K2FeCr2O8·2H2O (P-1) by r2SCAN+U → distance to the next valence band of its spin 1.92 eV, distance to the valence top of the other spin 1.12 eV
magnesium cobalt niobium oxide (Mg30CoNbO32) (P4/mmm) by r2SCAN+U → distance to the next valence band of its spin 0.00 eV, distance to the valence top of the other spin 0.90 eV
cobalt aluminum oxide (Co5AlO8) (R-3m) by r2SCAN+U → distance to the next valence band of its spin 0.00 eV
Ra2ScAmO6 (Fm-3m) by DFT-r2SCAN → distance to the next valence band of its spin 0.10 eV
barium yttrium iron oxide (Ba4YFe3O12) (P-1) by r2SCAN+U → distance to the next valence band of its spin 0.30 eV
C2EuO6Rb2 (R-3m) by DFT-r2SCAN → distance to the next valence band of its spin 0.00 eV
cesium sodium iron bromide (CsNaFe2Br8) (P-1) by r2SCAN+U+rVV10 → distance to the next valence band of its spin 0.03 eV
AgAs2O6 (C2/c) by DFT-r2SCAN → distance to the next valence band of its spin 0.00 eV
GdGe2NaO6 (C2/c) by DFT-r2SCAN → distance to the next valence band of its spin 0.08 eV
Cr4S3Se3 (R3) by DFT-r2SCAN → distance to the next valence band of its spin 0.00 eV
tin molybdenum fluoride (SnMoF5) (C2/c) by r2SCAN+U → distance to the next valence band of its spin 0.19 eV
Cs3PaCl7 (Cm) by r2SCAN+rVV10 → distance to the next valence band of its spin 2.21 eV, distance to the valence top of the other spin 2.23 eV
TlPbCeCl6 (P-31c) by r2SCAN+U → distance to the next valence band of its spin 0.00 eV, distance to the valence top of the other spin 1.21 eV
C2Na5Ni2O14P2 (Pm) by r2SCAN+U → distance to the next valence band of its spin 0.13 eV
iron tin fluoride (FeSnF4) (P-1) by r2SCAN+U → distance to the next valence band of its spin 0.06 eV
CuK2O12P4 (Cc) by DFT-r2SCAN → distance to the next valence band of its spin 0.00 eV, distance to the valence top of the other spin 0.46 eV
Rb3LiMn2Br8 (P-3m1) by r2SCAN+U+rVV10 → distance to the next valence band of its spin 0.00 eV
AgNiO12P4 (C2/c) by r2SCAN+U → distance to the next valence band of its spin 0.00 eV
CaIO6Pd (P-31c) by DFT-r2SCAN → distance to the next valence band of its spin 0.00 eV
EuK4P2S8 (Ibam) by r2SCAN+rVV10 → distance to the next valence band of its spin 0.00 eV, distance to the valence top of the other spin 2.48 eV
silver lead fluoride (AgPbF6) (P-1) by DFT-r2SCAN → distance to the next valence band of its spin 0.11 eV
gamagarite (Ba2FeHO9V2) by r2SCAN+U → distance to the next valence band of its spin 0.04 eV
lithium uranium iodide (Li2UI6) (P-31c) by r2SCAN+rVV10 → distance to the next valence band of its spin 0.00 eV
potassium nickel neptunium sulfide (K2Ni2NpS4) (C2/m) by DFT-r2SCAN → distance to the next valence band of its spin 0.00 eV
BaNiO8S2 (C2/m) by r2SCAN+U → distance to the next valence band of its spin 0.06 eV
sodium lithium cobalt oxide (Na2Li3CoO4) (Pnnm) by r2SCAN+U → distance to the next valence band of its spin 0.00 eV
sodium neptunium tantalum nitride (Na2NpTaN4) (P2/m) by DFT-r2SCAN → distance to the next valence band of its spin 0.48 eV
francium manganese fluoride (FrMnF3) (Pm-3m) by r2SCAN+U → distance to the next valence band of its spin 0.00 eV
CsCmTe2 (P63/mmc) by r2SCAN+rVV10 → distance to the next valence band of its spin 0.00 eV
F6HRu (P-1) by r2SCAN+rVV10 → distance to the next valence band of its spin 0.38 eV
strontium lanthanum copper oxide (Sr3LaCu4O8) (Pmc21) by DFT-r2SCAN → distance to the next valence band of its spin 0.01 eV